DFT results

| formula | symmetry | system | functional | bulk modulus K [GPa] |
|---|---|---|---|---|
| tetragonal Rb₂FeF₄ | No. 139 | - | r2SCAN+U | 43 |
| monoclinic Y₆As₂Sb₃Bi | No. 12 | - | PET-OMAD-S (machine-learned potential) | 65 |
| Ni5ZnP | P4/mmm | - | DFT-r2SCAN | 200 |
| hexagonal VSe | No. 194 | - | r2SCAN+rVV10 | 87 |
| tetragonal Pt₂CuGa | No. 139 | - | DFT-r2SCAN | 214 |
| monoclinic Cu₂NiS₃ | No. 9 | - | DFT-r2SCAN | 90 |
| Hf₂CSe MAX phase | - | - | DFT-r2SCAN | 169 |
| tetragonal In₂S₂Te | No. 109 | - | DFT-PBEsol | 17 |
| rhombohedral TiVO₃ | No. 148 | - | r2SCAN+U | 190 |
| orthorhombic LaPdZnAl₂ | No. 44 | - | DFT-r2SCAN | 87 |
| antifluorite Na₂Se | - | - | PET-OMAD-S (machine-learned potential) | 23 |
| trigonal Ca₂YSe₃ | No. 164 | on the lattice of Ca2YS3 | DFT-HSE06 | 99 |